Simulation summary

We ran hybrid DFT (HSE06) on Ta2MoPt5 (Cmmm) and found that its unit-cell volume is 247.9 Å³ and its number of atoms in the cell is 16.

When orthorhombic LaTaO$_4$ is calculated with SG4, the volume of the conventional unit cell (24 atoms) is 324.2 Å³.

When C15 LaRu2 (Fd-3m) is calculated with optPBE-vdW, the volume of the conventional unit cell is 463.1 Å³ and the number of formula units Z is 8.

When Ge$_2$SnS$_2$Se$_4$ (P3m1, trigonal) is calculated with rVV10, the unit cell volume (9 atoms) is 212.5 Å³.

We ran hybrid DFT (HSE06) on FeNi$_5$Zn$_2$C$_2$ (I4/mmm, tetragonal) and found that its unit cell volume (Z = 2) is 206.4 Å³ and its volume per atom is 10.32 Å³.

When SrMgGa$_2$Si (Imm2, orthorhombic) is calculated with DFT (r2SCAN), the unit cell volume (Z = 2) is 215.5 Å³.

When BiOBr (C2/m, monoclinic) is calculated with DFT (PBE), the unit cell volume is 577.2 Å³, the number of atoms in the cell is 24 and the volume per atom is 24.05 Å³.

When MgPtSe$_2$ (Immm, orthorhombic) is calculated with r2SCAN+rVV10, the unit cell volume is 180.5 Å³ and the number of atoms in the cell is 8.

We ran rVV10 on NiSi2 (Fm-3m) and found that its unit cell volume (12 atoms) is 164.9 Å³ and its volume per atom is 13.74 Å³.

We ran DFT (r2SCAN) on filled skutterudite ThRu$_4$P$_{12}$ and found that its cell volume is 526.3 Å³ and its number of atoms in the cell is 34.

We ran Stillinger-Weber (force field) on CdHg5S6 (Pm) and found that its cell volume is 301.0 Å³ and its number of atoms in the cell is 12.

When CaScCu$_2$Al$_2$ (P-3m1, trigonal) is calculated with vdW-DF3-opt2, the unit-cell volume (Z = 1) is 112.2 Å³.

We ran DFT (PBEsol) on Ta2GaC MAX phase (P63/mmc) and found that its cell volume (Z = 2) is 112.3 Å³.

We ran DFT (PBEsol) on NbPtSi (Pnma, orthorhombic) and found that its cell volume is 179.7 Å³ and its number of atoms in the cell is 12.

We ran r2SCAN+rVV10 on CuMg$_2$GaS$_4$ (Pmn2$_1$, orthorhombic) and found that its unit cell volume is 326.9 Å³, its number of atoms in the cell is 16 and its volume per atom is 20.43 Å³.

When CaCu$_4$Zn$_2$ (I4/mmm, tetragonal) is calculated with N12, the cell volume is 205.6 Å³ and the number of atoms in the cell is 14.

We ran r2SCAN+rVV10 on CaY2Se4 (Imma) and found that its unit cell volume (Z = 4) is 781.2 Å³.

When CsSmSn (P4/nmm, tetragonal) is calculated with DFT (r2SCAN), the volume of the unit cell (Z = 2) is 275.5 Å³.

We ran EAM (force field) on WTaCu2 (P-6m2) and found that its unit-cell volume (Z = 1) is 58.99 Å³ and its volume per atom is 14.75 Å³.

We ran DFT (PBEsol) on CuCdSe$_2$ (R3m, rhombohedral) and found that its conventional cell volume (hexagonal axes, 12 atoms) is 282.8 Å³ and its volume per atom is 23.56 Å³.

We ran DFT (r2SCAN) on TiMn2Sb (Fm-3m) (remark: doubtful) and found that its cell volume (Z = 4) is 257.1 Å³.

We ran r2SCAN+U on FeSi$_2$O$_6$ (C2, monoclinic) and found that its volume of the unit cell (18 atoms) is 243.7 Å³.

We ran SevenNet-l3i5+D3(BJ) (machine-learned potential) on ordered Mg$_{0.5}$Zn$_{0.5}$O (R-3m, rhombohedral) and found that its conventional cell volume (hexagonal axes) is 115.7 Å³ and its number of atoms in the cell is 12.

We ran DFT (r2SCAN) on KLaSiS$_4$ (P2$_1$, monoclinic) and found that its volume of the unit cell (14 atoms) is 367.8 Å³.